Calculated properties

r2SCAN+rVV10 run on triclinic C11H7ClN4O [P-1] finished: C24 = 0.5 GPa, C25 = 1.5 GPa, C26 = -0.2 GPa, C34 = 4.9 GPa, C35 = -0.6 GPa, C36 = 2.6 GPa
r2SCAN run on orthorhombic intermetallic Ba3Ag2Zn2 [Immm] finished: C44 = 8.6 GPa, C55 = 8.2 GPa, C66 = 6.9 GPa
r2SCAN run on rhombohedral NiTeSe2 [R-3m] finished: C11 = 80.2 GPa, C12 = 65.7 GPa, C13 = 44.0 GPa, C33 = 178 GPa, C44 = 5.1 GPa, C14 = 3.5 GPa
r2SCAN run on HfB [Cmcm] finished: C44 = 181 GPa, C55 = 212 GPa, C66 = 187 GPa
r2SCAN run on monoclinic strontium palladium oxide Sr7Pd4O15 [Pc] finished: C46 = 4.8 GPa
r2SCAN+rVV10 run on orthorhombic barium palladium antimonide Ba3Pd4Sb4 [Pmmm] finished: C11 = 87.8 GPa, C12 = 38.5 GPa, C13 = 39.4 GPa, C22 = 117 GPa, C23 = 67.9 GPa, C33 = 123 GPa
r2SCAN run on RbBi(SeO4)2 [P-3] finished: C11 = 33.7 GPa, C12 = 8.5 GPa, C13 = 10.6 GPa, C33 = 18.5 GPa, C44 = 13.0 GPa, C14 = 1.5 GPa
r2SCAN run on Ca3NiP4 [Immm] finished: C44 = 46.9 GPa, C55 = 32.5 GPa, C66 = 23.4 GPa
r2SCAN+rVV10 run on triclinic C12H11BrO4 [P-1] finished: C11 = 28.1 GPa, C12 = 10.9 GPa, C13 = 10.8 GPa, C22 = 20.5 GPa, C23 = 9.3 GPa, C33 = 18.6 GPa
r2SCAN+rVV10 run on monoclinic ZnSb2F8 [C2/m] (remark: elastically unstable) finished: C46 = 12.1 GPa
r2SCAN run on triclinic CaAsP2 [P-1] finished: C11 = 131 GPa, C12 = 27.8 GPa, C13 = 24.2 GPa, C22 = 81.4 GPa, C23 = 30.6 GPa, C33 = 103 GPa
r2SCAN run on YZr2Ga9 [P4/mmm] finished: C11 = 148 GPa, C12 = 66.7 GPa, C13 = 66.2 GPa, C33 = 145 GPa, C44 = 39.2 GPa, C66 = 38.7 GPa
r2SCAN run on orthorhombic lutetium yttrium oxide LuY7O12 [I212121] finished: C44 = 75.1 GPa, C55 = 75.7 GPa, C66 = 76.1 GPa
r2SCAN run on monoclinic intermetallic BaSr2Au2 [P21/m] finished: C11 = 43.3 GPa, C12 = 24.4 GPa, C13 = 16.5 GPa, C22 = 44.0 GPa, C23 = 22.9 GPa, C33 = 42.6 GPa
r2SCAN+rVV10 run on cubic silver scandium selenide AgSc5Se8 [F-43m] finished: C11 = 81.8 GPa, C12 = 59.1 GPa, C44 = 23.7 GPa
r2SCAN run on triclinic Na4Sn4(C2O4)3F6 [P-1] finished: C24 = 2.0 GPa, C25 = 2.2 GPa, C26 = 0.8 GPa, C34 = 2.9 GPa, C35 = 6.0 GPa, C36 = 1.6 GPa
r2SCAN run on monoclinic K2SbB3O8 [P21/c] finished: C46 = 13.3 GPa
r2SCAN run on Mg6Pt [Cmcm] finished: C44 = 43.4 GPa, C55 = 22.7 GPa, C66 = 33.7 GPa
r2SCAN run on orthorhombic intermetallic Sr3Rh2Ga9 [Immm] finished: C44 = 34.7 GPa, C55 = 63.4 GPa, C66 = 34.8 GPa
r2SCAN+rVV10 run on triclinic CuS2O6F2 [P-1] finished: C45 = 1.9 GPa, C46 = 0.2 GPa, C56 = 5.4 GPa
r2SCAN+U run on BaCo(SO4)2 [P-1] finished: C45 = -5.1 GPa, C46 = 4.9 GPa, C56 = 3.0 GPa
r2SCAN run on tetragonal intermetallic Ni3ZnAl2 [P4/mmm] finished: C11 = 206 GPa, C12 = 159 GPa, C13 = 158 GPa, C33 = 202 GPa, C44 = 130 GPa, C66 = 129 GPa
r2SCAN+U run on orthorhombic FeBO3 [Pnma] finished: C11 = 256 GPa, C12 = 103 GPa, C13 = 134 GPa, C22 = 329 GPa, C23 = 162 GPa, C33 = 308 GPa
r2SCAN+rVV10 run on tetragonal intermetallic BaZnBi2 [I4/mmm] finished: C11 = 81.0 GPa, C12 = 28.3 GPa, C13 = 24.8 GPa, C33 = 45.8 GPa, C44 = 21.0 GPa, C66 = 38.0 GPa
r2SCAN run on cubic intermetallic MgRh6Ir [Fm-3m] finished: C11 = 388 GPa, C12 = 190 GPa, C44 = 184 GPa
r2SCAN+rVV10 run on triclinic AsS2 [P-1] finished: C45 = 3.1 GPa, C46 = -1.2 GPa, C56 = 12.1 GPa
r2SCAN+rVV10 run on monoclinic rubidium protactinium tin sulfide Rb3PaSn2S6 [C2/m] finished: C46 = 12.3 GPa
r2SCAN+rVV10 run on monoclinic C10H22O2 [P21/c] finished: C46 = 6.2 GPa
r2SCAN run on triclinic calcium hafnium nitride Ca4HfN4 [P-1] finished: C11 = 167 GPa, C12 = 54.2 GPa, C13 = 65.3 GPa, C22 = 178 GPa, C23 = 54.6 GPa, C33 = 167 GPa
r2SCAN+rVV10 run on moncheite (PtTe2) finished: C11 = 166 GPa, C12 = 54.0 GPa, C13 = 34.0 GPa, C33 = 47.6 GPa, C44 = 33.0 GPa, C14 = -18.8 GPa
r2SCAN run on CoAl3 [Cmcm] finished: C11 = 160 GPa, C12 = 90.0 GPa, C13 = 76.8 GPa, C22 = 285 GPa, C23 = 80.7 GPa, C33 = 234 GPa
r2SCAN+rVV10 run on C7H6BFO2 [P-1] finished: C11 = 15.0 GPa, C12 = 7.4 GPa, C13 = 8.9 GPa, C22 = 28.5 GPa, C23 = 4.3 GPa, C33 = 30.7 GPa